formula	space group	method	remark	result
ZrTiGe	P4/nmm	r2SCAN	-	cell volume V (Z = 2) 109.4 Å³
Co-Ni-Cu-Al compound Co2Ni3Cu2Al7	#38	PBEsol	-	volume of the conventional unit cell 333.1 Å³; number of formula units Z 2
Fe3Ge (iron germanide)	#225	HISS	doubtful: the run may have ended in a false, metastable or unconverged electronic or spin state	unit-cell volume (16 atoms) 203.7 Å³
La3AlC3 (lanthanum aluminum carbide)	#51	r²SCAN+rVV10	-	volume of the unit cell 304.1 Å³; number of atoms in the cell 14; volume per atom 21.72 Å³
CsMg6Ti11Cd3ZnB30	#8	r2SCAN	-	conventional cell volume (104 atoms) 1257 Å³; volume per atom 12.09 Å³
CuSe (copper selenide)	#225	r2SCAN	-	unit cell volume (8 atoms) 133.0 Å³
Mg-Ag-Cu compound MgAg2Cu	#119	PBEsol	-	volume of the conventional unit cell (8 atoms) 124.9 Å³; volume per atom 15.61 Å³
Ti2CrH6 (titanium chromium hydride)	#225	r2SCAN	-	unit-cell volume (Z = 4) 241.2 Å³; volume per atom 6.700 Å³
PtSnS (platinum tin sulfide)	#146	r²SCAN+rVV10	-	conventional cell volume (hexagonal axes) 693.4 Å³; number of formula units Z 12
cubic K2SiF6	#225	PET-OMat-S (machine-learned potential)	-	unit-cell volume (Z = 4) 563.2 Å³
ordered Sn0.5Si0.5O2	#14	PET-OMAD-S+D3(BJ) (machine-learned potential)	-	unit cell volume 116.2 Å³; number of atoms in the cell 12
CaGaSiN	#129	MS-PBEl	-	cell volume 138.4 Å³; number of formula units Z 2